Calculated properties

## tetragonal CoF₆Mg₂ (space group P4₂/mnm, #136)
r2SCAN+U results
ΔHf: -3.35 eV/atom